Computed values

- CaGeIrPtSi (P21/m, monoclinic), 2/2 SL: HSE DOS within ~0.4 eV of E_F 0.271 states/eV per atom
- B3Ni6Pt (P21/m, monoclinic): r²SCAN Ni 3d projected DOS at the Fermi level (states/eV per Ni atom) 0.53, Pt 5d projected DOS at the Fermi level (states/eV per Pt atom) 0.46, B 2p projected DOS at the Fermi level (states/eV per B atom) 0.21
- NiPtSb (P21/m): r²SCAN ε_1 at 633 nm -0.45, ε_2 at 633 nm 19
- baddeleyite-type HfO2(001)/Ca(001) interface: r²SCAN+rVV10 (remark: this method failed its lab check) work of separation W_sep 1.47 J/m², effective work of adhesion min(W_sep, 2γ_metal) 1.10 J/m², contact angle (CA) 0 deg